Calculated properties

* intermetallic NbPt6Sn (No. 123): r2SCAN density of states at the Fermi level 0.61 per eV per atom
* Cs3RbAu2H6 (P-3m1): r2SCAN+rVV10 electron density-of-states effective mass 1.9 mₑ, effective conduction band density of states (300 K) 6.5e+19 per cm³, energy difference between the first and second conduction bands 0.21 eV, effective mass of holes 0.86 mₑ, hole DOS effective mass 1.3 mₑ, effective density of states in the valence band at room temperature 3.8e+19 per cm³